Within r2SCAN+rVV10, KNbSe2 (space group Cm) is found to have a volume of the conventional unit cell (Z = 6) of 566.2 Å³.
Zn2PBr (space group P3m1) was studied in PBEsol, where its cell volume (Z = 1) equals 93.06 Å³.
Within PET-OMat-S (machine-learned potential), La3NiIr2Zn3 (space group P-62m) is found to have a unit cell volume of 187.9 Å³, a number of atoms in the cell of 9 and a volume per atom of 20.88 Å³.
CaCuNiF6 (space group P-31c) was studied in PBE+U, where its unit cell volume (Z = 2) equals 238.0 Å³ and its volume per atom equals 13.22 Å³.